Simulation summary

We ran DFT-r2SCAN on USn3 (space group Pm-3m) and found that its Sn 5p PDOS per atom integrated over occupied states is 2.4 and its normalized first moment of the occupied Sn 5p projected density of states about E_F is -3.20 eV.

When C15H14N2O3 (space group C2/c) is calculated with r2SCAN+rVV10, the N 2p PDOS per atom integrated over occupied states is 3.2 and the occupied N 2p band center relative to the valence band maximum is -5.91 eV.

We ran DFT-r2SCAN on YMg9Ag3 (space group C2/m) and found that its Y 4d PDOS per atom integrated over occupied states is 2.7, its normalized first moment of the occupied Y 4d projected density of states about E_F is -1.15 eV, its Ag 4d PDOS per atom integrated over occupied states is 9.9 and its normalized first moment of the occupied Ag 4d projected density of states about E_F is -5.28 eV.

When C17H15BrO3 (space group P-1) is calculated with r2SCAN+rVV10, the Br 4p PDOS per atom integrated over occupied states is 5.0 and the occupied Br 4p band center relative to the valence band maximum is -3.00 eV.

We ran r2SCAN+rVV10 on K2SnSbH (space group P21/m) and found that its K 3p PDOS per atom integrated over occupied states is 6.0, its occupied K 3p band center relative to the valence band maximum is -14.97 eV, its Sn 5s PDOS per atom integrated over occupied states is 1.6, its occupied Sn 5s band center relative to the valence band maximum is -7.11 eV, its Sn 5p PDOS per atom integrated over occupied states is 2.7 and its occupied Sn 5p band center relative to the valence band maximum is -2.74 eV.

We ran DFT-r2SCAN on Li2PuSbS4 (space group P2/m) and found that its Pu 6d PDOS per atom integrated over occupied states is 2.1, its Pu 5f PDOS per atom integrated over occupied states is 5.3, its occupied Pu 5f band center relative to the valence band maximum is -0.71 eV, its Sb 5s PDOS per atom integrated over occupied states is 1.9, its occupied Sb 5s band center relative to the valence band maximum is -8.20 eV and its Sb 5p PDOS per atom integrated over occupied states is 2.2.

When Cs2LiAsO4 (space group Cmc21) is calculated with DFT-r2SCAN, the Cs 5p PDOS per atom integrated over occupied states is 5.9, the occupied Cs 5p band center relative to the valence band maximum is -6.49 eV, the As 4s PDOS per atom integrated over occupied states is 0.5, the occupied As 4s band center relative to the valence band maximum is -7.42 eV, the As 4p PDOS per atom integrated over occupied states is 1.2 and the occupied As 4p band center relative to the valence band maximum is -3.71 eV.

When La5Ag (space group Cm) is calculated with DFT-r2SCAN, the La 5d PDOS per atom integrated over occupied states is 2.3, the normalized first moment of the occupied La 5d projected density of states about E_F is -0.93 eV, the La 4f PDOS per atom integrated over occupied states is 0.1, the normalized first moment of the occupied La 4f projected density of states about E_F is -0.66 eV, the Ag 4d PDOS per atom integrated over occupied states is 9.7 and the normalized first moment of the occupied Ag 4d projected density of states about E_F is -4.99 eV.

When Na4MgF6 (space group R-3c) is calculated with DFT-r2SCAN, the F 2p PDOS per atom integrated over occupied states is 5.8 and the occupied F 2p band center relative to the valence band maximum is -0.96 eV.

When Ca2Ag4Ga3Al (space group P-4m2) is calculated with DFT-r2SCAN, the Ag 4d PDOS per atom integrated over occupied states is 9.7, the normalized first moment of the occupied Ag 4d projected density of states about E_F is -5.42 eV, the Ga 4s PDOS per atom integrated over occupied states is 1.5, the normalized first moment of the occupied Ga 4s projected density of states about E_F is -6.39 eV, the Ga 4p PDOS per atom integrated over occupied states is 2.7 and the normalized first moment of the occupied Ga 4p projected density of states about E_F is -2.50 eV.

When Y2Ni3GaSi4 (space group P-4m2) is calculated with DFT-r2SCAN, the Y 4d PDOS per atom integrated over occupied states is 2.3, the normalized first moment of the occupied Y 4d projected density of states about E_F is -3.09 eV, the Ni 3d PDOS per atom integrated over occupied states is 8.9, the normalized first moment of the occupied Ni 3d projected density of states about E_F is -2.54 eV, the Ga 4s PDOS per atom integrated over occupied states is 1.0 and the normalized first moment of the occupied Ga 4s projected density of states about E_F is -8.41 eV.

We ran DFT-r2SCAN on BaMn2AsN2 (space group P-1) and found that its Ba 5p PDOS per atom integrated over occupied states is 6.0, its normalized first moment of the occupied Ba 5p projected density of states about E_F is -13.25 eV, its Mn 3d PDOS per atom integrated over occupied states is 5.5, its normalized first moment of the occupied Mn 3d projected density of states about E_F is -2.99 eV, its As 4s PDOS per atom integrated over occupied states is 1.7 and its normalized first moment of the occupied As 4s projected density of states about E_F is -11.26 eV.

We ran DFT-r2SCAN on Ac3AgHg2 (space group Cmmm) and found that its Hg 5d PDOS per atom integrated over occupied states is 9.8 and its normalized first moment of the occupied Hg 5d projected density of states about E_F is -7.75 eV.

We ran DFT-r2SCAN on K2TiW3O12 (space group R-3m) and found that its O 2p PDOS per atom integrated over occupied states is 4.9 and its occupied O 2p band center relative to the valence band maximum is -2.28 eV.

We ran DFT-r2SCAN on CuZnO(AsO4) (space group Pnnm) and found that its As 4p PDOS per atom integrated over occupied states is 1.2, its occupied As 4p band center relative to the valence band maximum is -5.16 eV, its O 2p PDOS per atom integrated over occupied states is 5.0 and its occupied O 2p band center relative to the valence band maximum is -3.09 eV.

We ran DFT-r2SCAN on MnRu2 (space group Cm) and found that its Mn 3d PDOS per atom integrated over occupied states is 5.6, its normalized first moment of the occupied Mn 3d projected density of states about E_F is -2.92 eV, its Ru 4d PDOS per atom integrated over occupied states is 7.3 and its normalized first moment of the occupied Ru 4d projected density of states about E_F is -2.99 eV.